Q: What does r²SCAN give for RuTa4 (C2/m)?
A: The cell volume (10 atoms) is 169.4 Å³.

Task: estimate the HSE06 result for PbSc (Cmcm).
Answer: cell volume 200.6 Å³ and number of formula units Z 4

Q: What does PBE give for CuGaSTe (I212121)?
A: The cell volume (16 atoms) is 376.0 Å³.

Q: What does r²SCAN give for HfIn2Zr (P4/mmm)?
A: The cell volume is 86.56 Å³ and the number of formula units Z is 1.

Task: estimate the AM05 result for Co2NbSi4Ta (P-4m2).
Answer: cell volume 103.9 Å³, number of formula units Z 1 and volume per atom 12.98 Å³

Task: estimate the r²SCAN+rVV10 result for I4K2Sn (C2/m).
Answer: cell volume (Z = 4) 1310 Å³

Q: What does HSE06 give for Mn4Ni5 (I4/mmm) (remark: not the ground state)?
A: The cell volume (18 atoms) is 233.7 Å³.

Task: estimate the r²SCAN+rVV10 result for ordered Sr0.25Ca0.75Se (P-3m1).
Answer: cell volume 218.1 Å³ and number of atoms in the cell 8

Task: estimate the PET-OMat-S+D3(BJ) (machine-learned potential) result for GeO8Sr6 (Fm-3m).
Answer: cell volume 1011 Å³ and number of atoms in the cell 60

Q: What does r²SCAN give for CuIr2O6 (P42/mnm)?
A: The cell volume (18 atoms) is 186.1 Å³.

Q: What does r²SCAN+rVV10 give for Sc3PbN (Pm-3m)?
A: The cell volume is 88.55 Å³ and the number of atoms in the cell is 5.

Q: What does PBEsol give for AlB2-type B2Mn?
A: The cell volume is 22.23 Å³ and the number of atoms in the cell is 3.

Task: estimate the PBEsol result for Br6Ra2Sr (P-62m).
Answer: cell volume (9 atoms) 292.8 Å³ and volume per atom 32.53 Å³

Q: What does rVV10 give for I3La (Cmcm)?
A: The cell volume is 631.4 Å³ and the number of atoms in the cell is 16.

Q: What does PBE give for ordered FeGe0.25Si0.75 (R3)?
A: The cell volume (hexagonal axes) is 273.1 Å³ and the number of atoms in the cell is 24.

Task: estimate the rVV10 result for In4Se3 (Pnnm).
Answer: cell volume 825.4 Å³ and number of formula units Z 4

Task: estimate the PBEsol result for FeGaAl (I4mm).
Answer: cell volume 74.91 Å³ and number of atoms in the cell 6

Q: What does r²SCAN+rVV10 give for Br2HK (Pnma)?
A: The cell volume (Z = 4) is 448.0 Å³.

Task: estimate the PET-MAD-S 1.6 (machine-learned potential) result for AgF5Li4 (R-3m).
Answer: cell volume (hexagonal axes, 30 atoms) 276.2 Å³

Task: estimate the PBEsol result for Hf3Re (Immm).
Answer: cell volume (8 atoms) 155.2 Å³ and volume per atom 19.40 Å³

Task: estimate the r²SCAN result for SiV2 (I4/mcm).
Answer: cell volume 157.3 Å³ and number of atoms in the cell 12

Q: What does r²SCAN+rVV10 give for Cd5TeSe4 (Imm2)?
A: The cell volume is 590.6 Å³ and the number of formula units Z is 2.

Task: estimate the r²SCAN result for Ca2O3S3ScW (P1).
Answer: cell volume (10 atoms) 172.6 Å³

Q: What does r²SCAN+rVV10 give for In2Pb2Sb2Te3 (R-3m)?
A: The cell volume (hexagonal axes) is 978.8 Å³ and the number of formula units Z is 3.